| compound | symmetry | functional | remark | result |
|---|---|---|---|---|
| KNaAu2Te2 | Amm2 | vdW-DF | - | unit cell volume (12 atoms) 408.5 Å³ |
| TiCoNi2Al2 | Amm2 | EAM (force field) | doubtful: it relaxed to a cell whose proportions differ from the given one's by over 8% | unit cell volume (12 atoms) 163.6 Å³ |
| calcite lutetium borate | - | DFT (r2SCAN) | - | unit cell volume (hexagonal axes, 30 atoms) 337.9 Å³ |
| Rb2YNpS4 | P2/m | r²SCAN+rVV10 | - | unit cell volume 222.7 Å³; number of formula units Z 1 |
| CdZnGeSe₄ | I4̄ | PET-MAD-S 1.6+D3(BJ) (machine-learned potential) | - | unit cell volume 351.1 Å³; number of formula units Z 2 |
| Mg₂GaSbN₄ | Pc | r²SCAN+rVV10 | - | unit cell volume 204.8 Å³; number of atoms in the cell 16 |
| B2 TmZn | - | B3LYP | - | unit cell volume 44.76 Å³; number of formula units Z 1; volume per atom 22.38 Å³ |
| SrCa₄O₅ | C2/m | DFT (r2SCAN) | - | unit cell volume 289.2 Å³; number of formula units Z 2 |